Computed values

r2SCAN meta-GGA gives Nb2CrRh (space group P4/mmm, No. 123) a ρλ along the worst axis of 11.9 ×10⁻¹⁶ Ω m².

r2SCAN meta-GGA predicts that UIr2Si2 (space group P4/nmm, No. 129) has a ρλ along the worst axis of 38.8 ×10⁻¹⁶ Ω m².

r2SCAN meta-GGA predicts that Zr3Ni2 (space group P4/mbm, No. 127) has a ρλ along the worst axis of 25.0 ×10⁻¹⁶ Ω m².

r2SCAN meta-GGA predicts that YMgAl3 (space group Cmcm, No. 63) has a ρλ along the worst axis of 70.1 ×10⁻¹⁶ Ω m².

r2SCAN meta-GGA gives FePt3O8 (space group P6_3mc, No. 186) a ρλ along the worst axis of 209 ×10⁻¹⁶ Ω m² and a current spin polarisation P of 100 %.

r2SCAN meta-GGA gives HfPd6Ga (space group P4/mmm) a ρλ along the worst axis of 22.9 ×10⁻¹⁶ Ω m².

r2SCAN meta-GGA predicts that Nowotny phase Nb5Si3N has a ρλ along the worst axis of 25.4 ×10⁻¹⁶ Ω m².

r2SCAN meta-GGA gives Ag15In4Sb (space group P4/mmm, No. 123) a ρλ along the worst axis of 14.5 ×10⁻¹⁶ Ω m².